Calculations on ZnBeTe2 in R3m with r²SCAN+rVV10 yield a volume of the unit cell (hexagonal axes, 12 atoms) of 303.2 Å³ and a volume per atom of 25.27 Å³. Calculations on CsTa2O5F in Imma with r²SCAN+rVV10 yield a volume of the unit cell (Z = 4) of 579.2 Å³ and a volume per atom of 16.09 Å³.